Computed values

DFT (LDA) gives BaPbCl4 [P4/mmm] a calculated smallest direct gap of 3.414 eV.

DFT-HSE06 predicts that HgZn<sub>2</sub>SeTe<sub>2</sub> [Imm2, orthorhombic] has a calculated smallest direct gap of 1.274 eV.

optB88-vdW gives AlPO<sub>4</sub> [P2<sub>1</sub>, monoclinic] (+2.4% biaxial strain in the (001) plane) a calculated smallest direct gap of 5.346 eV.

r²SCAN+D3(BJ)-ATM predicts that Li2ScGaTe4 [I-4] has a calculated smallest direct gap of 1.929 eV.

optB88-vdW gives GeBi<sub>2</sub>Te<sub>4</sub> [R-3m, rhombohedral] (on the lattice of SnBi2Te4) a calculated smallest direct gap of 0.743 eV. When unstrained GeBi2Te4 (R-3m) is measured, the band gap is 0.18 eV.

DFT-HSE06 gives AgCuAl<sub>2</sub>S<sub>4</sub> [I-42m, tetragonal] (at 15 GPa) a calculated smallest direct gap of 3.243 eV and a hole mass (harmonic mean over directions) of 0.582 m_e.

DFT-HSE06 predicts that RbCuAg<sub>2</sub>Se<sub>2</sub> [C2/m, monoclinic] has a calculated smallest direct gap of 2.926 eV and a hole mass (harmonic mean over directions) of 0.677 m_e.

r²SCAN+D3(BJ) predicts that CsGeO6Cl [P312] (-1.6% uniaxial strain along [11-20]) has a calculated smallest direct gap of 2.991 eV.